r2SCAN meta-GGA predicts that Mg1 Pd4 Y3 (P4/mmm) has an unscreened free-carrier plasma energy ħω_p of 5.23 eV, a smallest principal value of unscreened ħω_p of 5.09 eV, a lowest plasmon frequency of 11.22 eV, a plasmonic FOM (−Re ε/Im ε) at 633 nm of 1.4, an opaque-surface solar absorptance α_sol of 34 % and a daylight transmission at 10 nm thickness of 54 %.
r2SCAN meta-GGA gives In1 Nb12 Sb3 (Pmmm) an unscreened free-carrier plasma energy ħω_p of 2.47 eV, a smallest principal value of unscreened ħω_p of 2.36 eV, a lowest plasmon frequency of 19.97 eV, an opaque-surface solar absorptance α_sol of 40 %, a daylight transmission at 10 nm thickness of 17 % and a hyperbolic bandwidth of 0.00 eV.
r2SCAN meta-GGA predicts that Au1 Ca1 La2 (Cmcm) has an unscreened free-carrier plasma energy ħω_p of 2.36 eV, a smallest principal value of unscreened ħω_p of 1.77 eV, a lowest plasmon frequency of 10.96 eV, a plasmonic FOM (−Re ε/Im ε) at 633 nm of 0.56, an opaque-surface solar absorptance α_sol of 38 % and a daylight transmission at 10 nm thickness of 33 %.
r2SCAN meta-GGA gives C1 Ge1 Hf1 Nb1 (P-3m1) an unscreened free-carrier plasma energy ħω_p of 4.27 eV, a smallest principal value of unscreened ħω_p of 3.24 eV, a lowest plasmon frequency of 20.50 eV, an opaque-surface solar absorptance α_sol of 44 %, a daylight transmission at 10 nm thickness of 23 % and a hyperbolic bandwidth of 0.00 eV.